DFT results

crystal, symmetry, theory, theoretical energy gap [eV]
NpCl₃F, "C2/m, no. 12", hybrid DFT (HSE06), 3.0